Simulation summary

hybrid DFT (HSE06) predicts that CrAg3Se4 [P-43m] (remark: doubtful: the cell isn't fully relaxed) has a c44 of 0.83 GPa, a largest single-site spin moment (m_max) of 2.522 Bohr magnetons, a Voigt-Reuss-Hill Poisson ratio ν_VRH of 0.422, a speed of sound (longitudinal, polycrystalline) of 2.187 km s⁻¹, a v_t (polycrystal) of 0.805 km s⁻¹ and a Debye temperature from elastic constants of 86.21 K.

DFT (r2SCAN) predicts that Sr2Cu2HfS5 [C2/m] (at 300 K) has a frequency at 50% cumulative lattice thermal conductivity for 100 nm grains of 59 cm⁻¹ and a frequency at 90% cumulative lattice thermal conductivity for 100 nm grains of 127 cm⁻¹.